Computed values

monoclinic Hg2PaF7 (space group Cc) by r²SCAN+rVV10 → electrons per atom (filled shells, F 2p) 5.5, band centre from the valence band top (filled shells, F 2p) -3.44 eV
orthorhombic Rb2AuSb (space group Cmcm) by r²SCAN+rVV10 → electrons per atom (filled shells, Rb 4p) 6.0, band centre from the valence band top (filled shells, Rb 4p) -12.14 eV, electrons per atom (filled shells, Au 5d) 9.8, band centre from the valence band top (filled shells, Au 5d) -3.66 eV, electrons per atom (filled shells, Sb 5s) 1.7, band centre from the valence band top (filled shells, Sb 5s) -8.44 eV
rhombohedral CuCoO3 (space group R-3) by r²SCAN+U → electrons per atom (filled shells, Cu 3d) 9.0, band centre from the valence band top (filled shells, Cu 3d) -4.53 eV, electrons per atom (filled shells, Co 3d) 7.1, band centre from the valence band top (filled shells, Co 3d) -2.36 eV, electrons per atom (filled shells, O 2p) 5.0, band centre from the valence band top (filled shells, O 2p) -3.32 eV
La3MgGaSe7 (space group P63) by r²SCAN+rVV10 → electrons per atom (filled shells, La 5d) 1.8, electrons per atom (filled shells, La 4f) 0.2, band centre from the valence band top (filled shells, La 4f) -1.42 eV, electrons per atom (filled shells, Ga 4s) 1.0, band centre from the valence band top (filled shells, Ga 4s) -7.18 eV, electrons per atom (filled shells, Ga 4p) 1.8
tetragonal NbRuPtGa (space group I-4m2) by r2SCAN meta-GGA → electrons per atom (filled shells, Ga 4s) 1.1, band centre from the Fermi level (filled shells, Ga 4s) -7.79 eV, electrons per atom (filled shells, Ga 4p) 2.3, band centre from the Fermi level (filled shells, Ga 4p) -4.11 eV
tetragonal Ba9Ge4O (space group I4/m) by r2SCAN meta-GGA → electrons per atom (filled shells, Ba 5p) 5.9, band centre from the valence band top (filled shells, Ba 5p) -13.92 eV, electrons per atom (filled shells, Ge 4s) 1.7, band centre from the valence band top (filled shells, Ge 4s) -6.98 eV, electrons per atom (filled shells, Ge 4p) 4.2, band centre from the valence band top (filled shells, Ge 4p) -0.77 eV
tetragonal Cs2MnI5 (space group P4/mmm) by r²SCAN+U+rVV10 → electrons per atom (filled shells, Cs 5p) 6.0, band centre from the Fermi level (filled shells, Cs 5p) -7.69 eV, electrons per atom (filled shells, Mn 3d) 5.3, band centre from the Fermi level (filled shells, Mn 3d) -4.22 eV, electrons per atom (filled shells, I 5p) 5.5, band centre from the Fermi level (filled shells, I 5p) -1.59 eV
Pd5GaTe (space group P4/mmm) by r2SCAN meta-GGA → electrons per atom (filled shells, Te 5s) 1.7, band centre from the Fermi level (filled shells, Te 5s) -13.07 eV, electrons per atom (filled shells, Te 5p) 4.1, band centre from the Fermi level (filled shells, Te 5p) -4.99 eV
monoclinic C12H17KO (space group P2_1) by r²SCAN+rVV10 → electrons per atom (filled shells, O 2p) 4.8, band centre from the valence band top (filled shells, O 2p) -2.97 eV
triclinic BiAs2S4 (space group P1) by r²SCAN+rVV10 → electrons per atom (filled shells, S 3p) 4.5, band centre from the valence band top (filled shells, S 3p) -2.67 eV
monoclinic Cu3SbS3 (space group P2_1/c) by r2SCAN meta-GGA → electrons per atom (filled shells, Cu 3d) 9.8, band centre from the valence band top (filled shells, Cu 3d) -2.24 eV, electrons per atom (filled shells, Sb 5s) 1.8, band centre from the valence band top (filled shells, Sb 5s) -9.03 eV, electrons per atom (filled shells, Sb 5p) 2.5, electrons per atom (filled shells, S 3p) 4.8
monoclinic KTb(C2O4)(SO4)·H2O (space group P2_1/c) by r²SCAN+rVV10 → electrons per atom (filled shells, C 2p) 1.8, band centre from the valence band top (filled shells, C 2p) -6.51 eV, electrons per atom (filled shells, S 3p) 1.2, band centre from the valence band top (filled shells, S 3p) -5.87 eV, electrons per atom (filled shells, O 2p) 4.8, band centre from the valence band top (filled shells, O 2p) -3.06 eV
Ca3Ni4Ga2 (space group C2/m) by r2SCAN meta-GGA → electrons per atom (filled shells, Ni 3d) 9.0, band centre from the Fermi level (filled shells, Ni 3d) -1.68 eV, electrons per atom (filled shells, Ga 4s) 1.5, band centre from the Fermi level (filled shells, Ga 4s) -6.80 eV, electrons per atom (filled shells, Ga 4p) 2.9, band centre from the Fermi level (filled shells, Ga 4p) -2.72 eV
orthorhombic Mg3Rh2P2 (space group Pbcm) by r2SCAN meta-GGA → electrons per atom (filled shells, Rh 4d) 8.6, band centre from the Fermi level (filled shells, Rh 4d) -3.19 eV, electrons per atom (filled shells, P 3p) 4.2, band centre from the Fermi level (filled shells, P 3p) -4.43 eV
Ir5Zn2GeB2 (space group P4/mbm) by r2SCAN meta-GGA → electrons per atom (filled shells, Ir 5d) 8.1, band centre from the Fermi level (filled shells, Ir 5d) -3.75 eV, electrons per atom (filled shells, Zn 3d) 10, band centre from the Fermi level (filled shells, Zn 3d) -7.67 eV, electrons per atom (filled shells, Ge 4s) 1.3, band centre from the Fermi level (filled shells, Ge 4s) -10.82 eV
triclinic Cu4Au3Ga4 (space group P1) by r2SCAN meta-GGA → electrons per atom (filled shells, Cu 3d) 9.8, band centre from the Fermi level (filled shells, Cu 3d) -3.04 eV, electrons per atom (filled shells, Au 5d) 9.6, band centre from the Fermi level (filled shells, Au 5d) -5.26 eV, electrons per atom (filled shells, Ga 4s) 1.3, band centre from the Fermi level (filled shells, Ga 4s) -6.65 eV